Simulation summary

Q: What does DFT (r2SCAN) give for MgTiRh4Zn2 [P4/mmm, tetragonal]?
A: The modulus of rigidity (G) is 81.5 GPa, the Young's modulus is 213 GPa, the Poisson's coefficient ν is 0.31, the mass density is 9.21 g cm⁻³, the inverse volume compressibility is 182 GPa and the Ranganathan–Ostoja-Starzewski anisotropy index is 0.25.

Q: What does DFT (r2SCAN) give for SrRh2GeP [I4mm, tetragonal]?
A: The modulus of rigidity (G) is 43.2 GPa, the Young's modulus is 109 GPa, the Poisson's coefficient ν is 0.26, the mass density is 6.89 g cm⁻³, the inverse volume compressibility is 63.2 GPa and the Ranganathan–Ostoja-Starzewski anisotropy index is 2.2.

Q: What does DFT (r2SCAN) give for CrRu2Ir5 [Fmm2, orthorhombic]?
A: The modulus of rigidity (G) is 171 GPa, the Young's modulus is 437 GPa, the Poisson's coefficient ν is 0.28, the mass density is 18.2 g cm⁻³, the inverse volume compressibility is 330 GPa and the Ranganathan–Ostoja-Starzewski anisotropy index is 0.30.

As measured, Rb2S5 (P212121) has a density of 2.618 g/cm³ (rhombic, 288 K).
Q: What does r2SCAN+rVV10 give for Rb2S5 [P212121]?
A: The modulus of rigidity (G) is 8.4 GPa, the Young's modulus is 21.4 GPa, the Poisson's coefficient ν is 0.28, the mass density is 2.83 g cm⁻³, the inverse volume compressibility is 16.2 GPa and the Ranganathan–Ostoja-Starzewski anisotropy index is 0.26.